DFT results

| compound | symmetry | case | theory | remark | result |
|---|---|---|---|---|---|
| S2 Sn1 Zr1 | R-3m, No. 166 | - | r2SCAN | - | principal EFG component V<sub>zz</sub> at the S site 4.23 ×10²¹ V/m²; S-site field-gradient asymmetry parameter 0.00; S quadrupolar coupling constant C<sub>Q</sub> (absolute value) 7.09 MHz; highest S NQR frequency 3.55 MHz |
| barium indate (Ba<sub>2</sub>In<sub>2</sub>O<sub>5</sub>) | Pmm2, No. 25 | - | r2SCAN | - | minimum In–O interatomic distance 2.03 Å; minimum Ba–O interatomic distance 2.69 Å |
| C<sub>14</sub>H<sub>18</sub>CuN<sub>4</sub>O<sub>14</sub> | P-1, No. 2 | - | r²SCAN+rVV10 | - | elastic modulus c<sub>44</sub> 14.7 GPa; elastic modulus c<sub>55</sub> 7.2 GPa; elastic modulus c<sub>66</sub> 5.5 GPa; elastic modulus c<sub>14</sub> 0.4 GPa; elastic modulus c<sub>15</sub> 0.5 GPa; elastic modulus c<sub>16</sub> 3.5 GPa |
| Ga on InAs(001) | - | - | r²SCAN with HSE06 band edges | this method failed a lab check: a barrier's change between two contacts on one III–V crystal; this method failed a lab check: a barrier's change between two nitrides or other such compounds on Si or Ge | φ<sub>Bn</sub> -0.308 eV; φ<sub>Bp</sub> 0.557 eV |
| SrCa2Ga2 | P4/mbm | - | r2SCAN | - | bare conduction-electron plasma energy E<sub>p</sub> 3.29 eV; minimum unscreened plasma energy over polarizations 2.37 eV; first (lowest) plasmon energy 10.93 eV; plasmonic figure of merit −ε′/ε″ at 633 nm 0.52; solar absorptance at zero transmittance 38 %; visible transmittance T<sub>vis</sub> at a film thickness of 10 nm 30 % |
| Mo2 Ni3 O11 Te1(0 0 1) surface | C2/m, No. 12 | 2 O termination above O | r²SCAN+U | - | magnetization integrated within the sphere around each topmost Ni atom 1.67 Bohr magnetons |
| Eu1 Pt1 Sn1 | Pnma, No. 62 | - | r2SCAN | - | maximum sphere-projected spin moment 6.75 Bohr magnetons; energy difference E<sub>non</sub>-AM − E<sub>AM</sub> between the most stable non-altermagnetic and altermagnetic orders -9.8 meV per magnetic atom |
| NbGeO4 | Cmmm | 1 + 1 superlattice | MACE-MPA-0 (machine-learned potential) | - | bulk modulus K 190 GPa |
| Ca2 La1 Nb1 O6 | Pc, No. 7 | Cr<sub>Nb</sub> | r²SCAN with HSE06 band edges | - | PL FWHM (300 K, hole capture, initial charge -2) 0.66 eV |
| CsCl-type barium telluride | - | holes | HSE06 + SOC | - | peak τ-scaled power factor σS²/τ at 300 K 13 ×10¹⁰ W/(m K² s); peak τ-scaled power factor σS²/τ at 600 K 44 ×10¹⁰ W/(m K² s); peak τ-scaled power factor σS²/τ at 900 K 86 ×10¹⁰ W/(m K² s) |
| Pm-3n V3Ge(110) on Cmc21 Si2N2O(110) | - | - | r²SCAN+rVV10 | - | minimum distance across the interface d<sub>min</sub> 1.81 Å; interface dipole barrier -0.72 eV |
| Ba2B6O9(OH)4 | P21 | - | r²SCAN + SOC | - | VB spin splitting 0.00 meV; conduction-band spin splitting 0.00 meV |
| B2 Ca1 O6 Sn1 | R-3, No. 148 | Ca 2p3/2 core level | HSE06 | - | core-level binding energy referenced to the VBM 342.89 eV |
| YHOSe | P21/m | - | r2SCAN | - | static ε<sub>r</sub> 12.5 |
| Ti5CuBi3 | P63/mcm | - | r²SCAN+rVV10 | - | bulk modulus K 117 GPa |
| I8 In3 Na3 Pb1 | R-3m, No. 166 | - | r²SCAN+rVV10 | - | hull distance 39 meV per atom; cohesive energy per atom 2.64 eV atom⁻¹; theoretical density 4.64 g/cm3; formation energy with SOC -0.875 eV atom⁻¹ |